Simulation summary

Q: What does DFT (r2SCAN) give for BaAg2O2 [I41/amd]?
A: The energy spacing of the two uppermost valence bands is 0.00 eV.